compound	case	theory	trap level E_t − E_v (1+/0) [eV]	trap depth E_c − E_t (1+/0) [eV]	trap level E_t − E_v (0/1−) [eV]	trap depth E_c − E_t (0/1−) [eV]	trap level E_t − E_v (1−/2−) [eV]	trap depth E_c − E_t (1−/2−) [eV]
SiS2-type BeI2	beryllium vacancy	HSE	0.31	4.47	1.31	3.47	2.30	2.48